Ca-Ga-Sn compound Ca3GaSn3 (space group C2/m)
functional: r2SCAN
electron occupation of the 5p subshell per tin atom: 3.4
DOS-weighted average of E − EF over occupied Sn 5p states: -2.42 eV

tetragonal spinel LiZnNbO4, temperature: 300 K
functional: r2SCAN
third-order force as a percentage of the second-order force for classical thermal displacements: 17
percent of heat-carrying phonon scattering due to four-phonon processes: 10
percentage contribution of tunneling to thermal conductivity: 10

amorphous SnO2/Ga2O3/Al2O3-doped ZnO (8.7 mol% SnO2, 4.9 mol% Ga2O3 and 3.8 mol% Al2O3)
functional: r2SCAN with HSE06's shift
remark: a learned potential made the glass
real part of the refractive index at 633 nm: 2.007

C12H17BrO2 (space group P-1)
functional: HSE06
calculated energy band gap: 4.43 eV

LiMgAlP2 (lithium magnesium aluminum phosphide) (space group I-4)
functional: r2SCAN
average volume per atom: 19.1 Å³/atom

ZnGaAlTe4 (space group I-4)
functional: r2SCAN
elastic shear modulus: 22 GPa
E: 54 GPa

TaBO4 (space group I41/amd), temperature: 300
functional: Boltzmann equation in PET-MAD, on a structure that the potential relaxed and DFT didn't
average κL at 300 K (MLIP, BTE): 40.32 W/m-K
maximum directional lattice thermal conductivity κ_lat at T = 300 K (BTE with MLIP force constants): 46.41 W/m-K
phonon thermal conductivity κph in the direction where it is lowest, from the Boltzmann equation with an ML potential at 300 K: 37.28 W/m-K
anisotropy factor κ_lat(max)/κ_lat(min) at T = 300 K from the BTE with MLIP force constants: 1.24
Tr(κL)/3 of the isotope-pure crystal at 300 K from the phonon Boltzmann equation with an ML interatomic potential: 40.47 W/m-K
MLIP-BTE average phonon linewidth normalized by frequency at 300 K: 0.70 %

interfacial Se_Ge or Se_Si defect in the Si0.75Ge0.25/Si(110) heterostructure, 1.19×10¹⁴ atoms/cm²
functional: r2SCAN
remark: the alloy is an ordered stand-in
substitutional impurity energy on the germanium site in the second atomic plane of Si0.75Ge0.25, referenced to the principal interface site: 0.00 eV
energy change on moving the impurity from the main interface site to the Ge site in the bulk of Si0.75Ge0.25: -0.02 eV

GaAl4Sb5 (space group Imm2)
functional: r2SCAN
r2SCAN phonon thermal conductivity κph in the direction of best heat conduction at 300 K: 43.27 W/m-K

Gd2Mo3O12 (space group P-421m)
functional: r2SCAN
remark: without LO-TO splitting
maximum zone-center phonon frequency (no LO-TO splitting): 991 cm-1

Ba2Sc2O5 (barium scandium oxide) (space group Pbam)
functional: r2SCAN
rms displacement of Ba along the a axis at 298 K: 0.084 angstrom
rms displacement of Ba along the b axis at 298 K: 0.082 angstrom
r.m.s. amplitude of thermal vibration of Ba along the c-axis at T = 298 K: 0.078 angstrom
rms displacement of Sc along the a axis at 298 K: 0.064 angstrom
rms displacement of Sc along the b axis at 298 K: 0.065 angstrom
r.m.s. amplitude of thermal vibration of Sc along the c-axis at T = 298 K: 0.068 angstrom

In5Ga4Bi2 (space group C2/m)
functional: r2SCAN
imaginary part of the dielectric constant due to interband transitions at 3 eV: 13
imaginary part of the dielectric constant due to interband transitions at 5 eV: 3.1

MgRh2PtB (magnesium rhodium platinum boride) (space group P4/mmm)
functional: r2SCAN
electronic density of states at the Fermi level N(EF): 0.69 per eV per atom

Co-Cu-Al compound Co5CuAl4 (space group P4/mmm), lattice parameters set to Ir5CuAl4 values
functional: PBEsol
calculated energy band gap: 0.00 eV

cubic ZnAl2O4 (111)/hexagonal LiNbO2 (0001)
functional: r2SCAN+rVV10
smallest cross-interface atomic separation: 1.78 angstrom

CsHgTlCl6 (space group P312)
functional: PBEsol
compression modulus: 15 GPa

ZrSeS (space group P21/m)
functional: r2SCAN+rVV10
rms displacement of S along the a axis at 298 K: 0.092 angstrom
rms displacement of S along the b axis at 298 K: 0.084 angstrom
r.m.s. amplitude of thermal vibration of S along the c-axis at T = 298 K: 0.097 angstrom

BaAu2GaGe (barium gold gallium germanide) (space group I-4m2), -2.25% (110) biaxial strain
functional: PBEsol+D3(BJ)
near-Fermi-level density of states (DOS, window half-width ≈ 0.2 eV): 0.443 states/eV per atom
E_strained − E_unstrained: 5.546 meV per atom
average in-plane stress (tensile positive): -1.727 GPa

NiAs-type TiS, -0.8% (10-10) biaxial strain
functional: PBEsol
remark: without LO-TO splitting
maximum zone-center phonon frequency (no LO-TO splitting): 370 cm-1

gamma-CuBr, at 2 GPa
functional: DD-r2SCANH
remark: doubtful: differences from other cells or methods may come from unequal k-meshes, smearings or other settings
calculated minimum direct energy gap: 1.974 eV
measured: CuBr (F-43m) at ambient pressure: band gap 2.94 eV (298 K)

Y-Pd-Ga compound Y5Pd2Ga4 (space group Pbam)
functional: r2SCAN
average Bader volume per Y atom: 16.5 Å3
average Bader volume per Pd atom: 24.6 Å3
average Bader volume per Ga atom: 27.6 Å3

YCo2Si2 (yttrium cobalt silicide) (space group I4/mmm)
functional: r2SCAN
resistivity ρ at 300 K: 12.0 uOhm cm

orthorhombic Ir2Si (001)/tetragonal ZnCN2 (110)
functional: r2SCAN+rVV10
remark: this method failed a lab check: work of separation
ideal work of separation: 1.08 J m-2

Ca2Pd3Si2 (space group C2/m)
functional: r2SCAN
calculated energy band gap: 0.00 eV